DFT results

Compound; Space group; Theory; Remark; net magnetisation [μB per formula unit]
ErNiZnSi2; I-4m2; DFT (r2SCAN); 4f moments left out; 0.00
Fe3Pt3SbAs2; P-62m; DFT (r2SCAN); another spin order may be lower; 9.09
WMo2Te6; Cmcm; r²SCAN+rVV10; -; 0.00
Be7BP3; Amm2; DFT (r2SCAN); -; 0.00
Be2GeSiAs4; I-4; r²SCAN+rVV10; -; 0.00
Mo2CH; R-3m; DFT (r2SCAN); -; 0.00
Y3MgO; Pm-3m; DFT (r2SCAN); -; 0.00
Sr4RhVO8; P4/mmm; PBE+U; -; 0.00